First-principles data

r2SCAN+DMFT at 600 K with J = 0.45 eV and a fixed double counting run on Zn4VTi (space group F-43m), j: 0.45, double counting: fixed, bands: r2scan, kelvin: 600 finished: spectral weight on magnetic ions normalised to the total at the poorer edge of the DMFT energy gap, assigned 0 if there is no gap or a broad band sets it = 0.00 %
PBEsol run on ScNiNO (space group Pmmm) finished: unit cell dimension a = 3.082 Å, b-axis lattice constant = 3.085 Å, cell parameter along the c axis = 4.178 Å
r²SCAN run on Ti2TaO2N (space group Pmm2) finished: modulus of elasticity in shear = 159 GPa, Young's modulus = 394 GPa
r²SCAN run on Zn10Pt3 (space group Cm) finished: plasma frequency ωp = 3.76 eV, Fermi velocity vF (rms) = 5.78 ×10⁵ m/s, electrical resistivity times electron MFP = 21.8 ×10⁻¹⁶ Ω m², ωp,min = 3.46 eV, highest plasma frequency ωp in any direction = 4.24 eV, ρλ along the most favorable axis = 17.8 ×10⁻¹⁶ Ω m²
r²SCAN run on Zr4GaAsN2 (space group P-6m2) finished: computed band gap Eg = 0.00 eV
AM05 run on NbTa2TiC4 (space group P4mm) finished: average DOS within approximately ±0.4 eV of the Fermi level = 0.320 states/eV per atom
r2SCAN shifted to the HSE06 gap run on LaVS3 (space group Pnma) finished: refractive index at 589 nm for light polarized along a = 2.15, refractive index for 589 nm light polarised parallel to the b-axis = 2.56, refractive index n in the crystallographic c direction at λ = 589 nm = 3.08
r²SCAN run on Co2Ni (space group P-3m1) finished: compression modulus = 225 GPa
r2SCAN+rVV10 run on Sn2ZnMgAs4 (space group I-4), (101) surface, As-terminated, with Zn, As and Sn beneath and, on the other side, Mg-terminated, with As beneath finished: mean specific surface energy = 0.96 J m-2, tensile surface stress averaged over both faces and all in-plane directions = 1.2 N/m
r²SCAN run on NiY2S (space group Cmcm) finished: CIELAB lightness L* = 76, a* = 4, CIELAB b* (+ yellow, − blue) = 9, metric chroma C*ab = 10
r²SCAN run on InSe (space group I4/mmm), (110) surface, ending in InSe over InSe finished: isotropic part of the surface stress tensor (positive for tension) = 0.4 N/m
r2SCAN+rVV10 run on InAg3Cl7 (space group Cm) finished: computed band gap Eg = 0.00 eV
r2SCAN+rVV10 shifted to the HSE06 gap run on PuLa2Cs3Te6 (space group C2/m) finished: n(589 nm, E ⊥ ab) = 2.33, refractive index for 589 nm light polarised parallel to the b-axis = 2.52, refractive index at 589 nm for light polarized along a = 2.52
r²SCAN run on Pd3Mg2O8 (space group C2/m), at 300 K finished: κL along a in a single 100 nm grain = 6.1 W/(m·K), intragrain lattice thermal conductivity along b for a grain size of 100 nm = 18 W/(m·K), c-axis lattice thermal conductivity of a single 100 nm grain = 18 W/(m·K)
r²SCAN run on ZnZr2Si2 (space group C2/m) finished: average volume per atom = 16.9 Å^3/atom
r²SCAN run on La2Y3Rh2 (space group C2/m) finished: d ln μ/d ln V of the magnetic moment μ = -0.29, B = 44.2 GPa